r2SCAN+rVV10 gives AlCrSe3 in Cmc21 an elastic modulus c$_{11}$ of 116 GPa, an elastic modulus c$_{12}$ of 17.5 GPa, an elastic modulus c$_{13}$ of 35.0 GPa, an elastic modulus c$_{22}$ of 42.1 GPa, an elastic modulus c$_{23}$ of 12.6 GPa and an elastic modulus c$_{33}$ of 131 GPa. r2SCAN+rVV10 and r2SCAN gives monoclinic C8H6CdClN3O3S in P21 an elastic modulus c$_{11}$ of 36.6 GPa, an elastic modulus c$_{12}$ of 17.2 GPa, an elastic modulus c$_{13}$ of 30.4 GPa, an elastic modulus c$_{22}$ of 45.6 GPa, an elastic modulus c$_{23}$ of 17.9 GPa and an elastic modulus c$_{33}$ of 50.5 GPa. r2SCAN+rVV10 predicts that PdSbSe4 in C2/m has an elastic modulus c$_{11}$ of 35.9 GPa, an elastic modulus c$_{12}$ of 21.8 GPa, an elastic modulus c$_{13}$ of 31.3 GPa, an elastic modulus c$_{22}$ of 103 GPa, an elastic modulus c$_{23}$ of 39.5 GPa and an elastic modulus c$_{33}$ of 86.6 GPa. r²SCAN predicts that TaPd in P4/nmm has an elastic modulus c$_{11}$ of 280 GPa, an elastic modulus c$_{12}$ of 222 GPa, an elastic modulus c$_{13}$ of 174 GPa, an elastic modulus c$_{33}$ of 294 GPa, an elastic modulus c$_{44}$ of 119 GPa and an elastic modulus c$_{66}$ of 117 GPa. r²SCAN gives AlCo$_2$ScY in Imm2 an elastic modulus c$_{44}$ of 23.2 GPa, an elastic modulus c$_{55}$ of 43.2 GPa and an elastic modulus c$_{66}$ of 39.3 GPa. r2SCAN+rVV10 predicts that Cu$_2$(NO$_3$)$_4$·5H$_2$O in C2/c has an elastic modulus c$_{11}$ of 56.8 GPa, an elastic modulus c$_{12}$ of 20.0 GPa, an elastic modulus c$_{13}$ of 16.2 GPa, an elastic modulus c$_{22}$ of 59.6 GPa, an elastic modulus c$_{23}$ of 12.6 GPa and an elastic modulus c$_{33}$ of 33.1 GPa. r²SCAN gives PtLa$_2$SrO$_6$ in P2$_1$/c an elastic modulus c$_{44}$ of 45.8 GPa, an elastic modulus c$_{55}$ of 32.5 GPa, an elastic modulus c$_{66}$ of 75.2 GPa, an elastic modulus c$_{15}$ of -1.4 GPa, an elastic modulus c$_{25}$ of 19.2 GPa and an elastic modulus c$_{35}$ of -7.4 GPa. r²SCAN predicts that titanium disilicide in Pnma has an elastic modulus c$_{11}$ of 193 GPa, an elastic modulus c$_{12}$ of 97.7 GPa, an elastic modulus c$_{13}$ of 28.8 GPa, an elastic modulus c$_{22}$ of 284 GPa, an elastic modulus c$_{23}$ of 58.2 GPa and an elastic modulus c$_{33}$ of 269 GPa. r²SCAN predicts that ZnAl2Se4 in I-4 has an elastic modulus c$_{11}$ of 65.9 GPa, an elastic modulus c$_{12}$ of 31.1 GPa, an elastic modulus c$_{13}$ of 35.1 GPa, an elastic modulus c$_{33}$ of 70.1 GPa, an elastic modulus c$_{44}$ of 38.6 GPa and an elastic modulus c$_{66}$ of 37.3 GPa. r²SCAN gives La3Ni4In2 in C2/m an elastic modulus c$_{46}$ of -0.3 GPa. r²SCAN predicts that Sc3NiIn in P63/mmc has an elastic modulus c$_{11}$ of 114 GPa, an elastic modulus c$_{12}$ of 48.1 GPa, an elastic modulus c$_{13}$ of 48.2 GPa, an elastic modulus c$_{33}$ of 146 GPa and an elastic modulus c$_{44}$ of 54.7 GPa. r²SCAN gives Ga$_3$RhYGe in I4mm an elastic modulus c$_{11}$ of 170 GPa, an elastic modulus c$_{12}$ of 42.7 GPa, an elastic modulus c$_{13}$ of 67.8 GPa, an elastic modulus c$_{33}$ of 173 GPa, an elastic modulus c$_{44}$ of 43.3 GPa and an elastic modulus c$_{66}$ of 31.1 GPa.